First-principles data

amorphous O₆₃.₆₄Zr₁₈.₁₈Al₁₈.₁₈, P_{O} center, averaged over sites by r2SCAN meta-GGA (remark: the same calculation in HSE06 failed its lab check; a learned potential made the glass) → (0/+) defect level above the top of the valence band 3.02 eV, (-/0) defect level above the top of the valence band 2.12 eV, (-/+) defect level above the top of the valence band 2.57 eV
Hf₃O₃N₂ in Cm, #8, Oᵢ center by HSE06 hybrid DFT → (2-/0) defect level above the top of the valence band 2.24 eV, (2-/0) defect level below the bottom of the conduction band 2.30 eV
ferroelectric lithium metatantalate, Taᵢ center by r²SCAN with HSE06 band edges (remark: further charges may be stable) → (4+/5+) defect level above the top of the valence band 4.28 eV, (4+/5+) defect level below the bottom of the conduction band 1.10 eV, (3+/4+) defect level above the top of the valence band 4.33 eV, (3+/4+) defect level below the bottom of the conduction band 1.05 eV, (+/3+) defect level above the top of the valence band 4.55 eV, (+/3+) defect level below the bottom of the conduction band 0.84 eV
bixbyite diindium trioxide in Ia-3, #206, Fᵢ-V_{In} by r2SCAN meta-GGA (remark: v_In–F_i(-2) can rearrange into a lower defect; the host may rearrange around v_In–F_i(-2); v_In–F_i(-4) may not be converged; v_In–F_i can rearrange into a lower defect; at or just beyond a band edge in HSE06) → (4-/2-) defect level above the top of the valence band 1.91 eV
Sr₃Si₂As₄ in C2/c, #15, S_{As} center, on the 8f position with (x, y, z) = (0.24, 0.43, 0.25) by r²SCAN+rVV10 with HSE06 band edges → (0/+) defect level above the top of the valence band 1.47 eV, (0/+) defect level below the bottom of the conduction band 0.03 eV
Ag₆SiO₈Se in I4₁/amd, #141, Sr_{Ag} center, 8e site (0, 0.25, 0.11) by HSE06 hybrid DFT → (0/+) defect level above the top of the valence band 0.65 eV, (0/+) defect level below the bottom of the conduction band 0.16 eV
m-hafnium(IV) oxide, Si_{Hf} center by DD-RSH-CAM → (2+/3+) defect level above the top of the valence band 1.14 eV, (2+/3+) defect level below the bottom of the conduction band 5.73 eV, (0/2+) defect level above the top of the valence band 1.98 eV, (0/2+) defect level below the bottom of the conduction band 4.89 eV
Ag2CdSiSe2S2 in C2, Se vacancy by r²SCAN with HSE06 band edges → (0/2+) defect level above the top of the valence band 0.60 eV, (0/2+) defect level below the bottom of the conduction band 1.11 eV
GeS2 in I-42d, F on S's site by r²SCAN with HSE06 band edges → (0/+) defect level above the top of the valence band 1.81 eV, (0/+) defect level below the bottom of the conduction band 1.89 eV, (-/0) defect level above the top of the valence band 1.98 eV, (-/0) defect level below the bottom of the conduction band 1.72 eV
Lu₂Ge₂O₇ (lutetium digermanate) in P-1, #2, Ge_{Lu} center, Wyckoff position 2i (0.23, 0.45, 0.24) by r²SCAN with HSE06 band edges → (-/+) defect level above the top of the valence band 2.99 eV, (-/+) defect level below the bottom of the conduction band 2.31 eV
InSiSe₃ in C2/m, #12, Br_{Se} center, Wyckoff position 4i (0.31, 0, 0.39) by DD-RSH-CAM → (-/+) defect level above the top of the valence band 1.20 eV, (-/+) defect level below the bottom of the conduction band 0.24 eV
orthorhombic zirconium phosphate tungstate, Tb_{Zr} center by HSE06 hybrid DFT (remark: further charges may be stable; 4f levels left out) → (-/0) defect level above the top of the valence band 0.80 eV, (-/0) defect level below the bottom of the conduction band 4.48 eV
trigonal yttrium oxide fluoride, S_{F} center by r²SCAN with HSE06 band edges (remark: further charges may be stable) → (-/+) defect level above the top of the valence band 2.40 eV, (-/+) defect level below the bottom of the conduction band 4.25 eV
Ba2PtZrO6 in Fm-3m, Pt on Zr's site by r²SCAN with HSE06 band edges (remark: further charges may be stable) → (0/+) defect level above the top of the valence band 0.93 eV, (0/+) defect level below the bottom of the conduction band 2.38 eV, (-/0) defect level above the top of the valence band 1.99 eV, (-/0) defect level below the bottom of the conduction band 1.32 eV, (2-/-) defect level above the top of the valence band 2.06 eV, (2-/-) defect level below the bottom of the conduction band 1.25 eV
CuSbS₃ in R-3, #148, N_{S} center by HSE06 hybrid DFT → (-/0) defect level above the top of the valence band 0.26 eV, (-/0) defect level below the bottom of the conduction band 0.61 eV
C (carbon) in Fd-3m, #227, O_{C}-O_{C} by HSE06 hybrid DFT → (2-/-) defect level above the top of the valence band 4.92 eV, (2-/-) defect level below the bottom of the conduction band 0.39 eV
CdSbS₂Cl in Pnma, #62, In_{Cd} center by HSE06 hybrid DFT → (-/+) defect level above the top of the valence band 2.19 eV, (-/+) defect level below the bottom of the conduction band 0.22 eV
ZrMo₂O₈ (zirconium(IV) molybdate) in C2/m, #12, N_{O} center, Wyckoff position 4i (0.39, 0, 0.63) by r²SCAN+rVV10 with HSE06 band edges (remark: further charges may be stable) → (-/3+) defect level above the top of the valence band 2.17 eV, (-/3+) defect level below the bottom of the conduction band 2.12 eV
ilmenite-type lithium metaniobate in R-3, #148, Li_{Nb} center by HSE06 hybrid DFT → (3+/4+) defect level above the top of the valence band 0.62 eV, (3+/4+) defect level below the bottom of the conduction band 4.87 eV, (2+/3+) defect level above the top of the valence band 1.10 eV, (2+/3+) defect level below the bottom of the conduction band 4.39 eV, (+/2+) defect level above the top of the valence band 1.56 eV, (+/2+) defect level below the bottom of the conduction band 3.93 eV
Al₂MgSiN₄ in I-42m, #121, Ni_{Mg} center by r²SCAN with HSE06 band edges → (+/2+) defect level above the top of the valence band 0.09 eV, (+/2+) defect level below the bottom of the conduction band 4.39 eV, (0/+) defect level above the top of the valence band 1.54 eV, (0/+) defect level below the bottom of the conduction band 2.95 eV, (-/0) defect level above the top of the valence band 3.60 eV, (-/0) defect level below the bottom of the conduction band 0.88 eV
InAl3Sb4 in P-43m, In vacancy by r²SCAN+rVV10 with HSE06 band edges → (-/0) defect level above the top of the valence band 0.30 eV, (-/0) defect level below the bottom of the conduction band 1.20 eV, (2-/-) defect level above the top of the valence band 0.63 eV, (2-/-) defect level below the bottom of the conduction band 0.87 eV, (3-/2-) defect level above the top of the valence band 0.89 eV, (3-/2-) defect level below the bottom of the conduction band 0.62 eV
AlN (aluminium nitride), Y_{Al}-Ge_{Al} by r2SCAN meta-GGA (remark: the host may rearrange around Ge_Al–Y_Al(-1); the host may rearrange around Ge_Al–Y_Al(-2); some electrons of Ge_Al–Y_Al(-2) may be the host's own; a lower state of Ge_Al–Y_Al(-2) may be missing) → (2-/-) defect level above the top of the valence band 4.97 eV
Cu2CdSnS4 in Pmn21, Mg on Cu's site by r²SCAN with HSE06 band edges → (0/+) defect level above the top of the valence band 1.12 eV, (0/+) defect level below the bottom of the conduction band 0.01 eV
orthorhombic dicalcium silicide in Pnma, #62, Li_{Ca} center, 4c position, (x, y, z) = (0.15, 0.25, 0.58) by r²SCAN with HSE06 band edges → (-/0) defect level above the top of the valence band 0.01 eV, (-/0) defect level below the bottom of the conduction band 0.70 eV